Calculated properties

We ran HSE06 multiphonon and radiative capture coefficients in Shockley-Read-Hall statistics on Ga19In17N36:Sr (4 nm thick) and found that its log10 of the Shockley–Read–Hall lifetime is -8.47 s. We ran HSE06 multiphonon and radiative capture coefficients in Shockley-Read-Hall statistics on Al1Ga18In17N36:Ca (8 nm thick) and found that its log10 of the Shockley–Read–Hall lifetime is -5.74 s.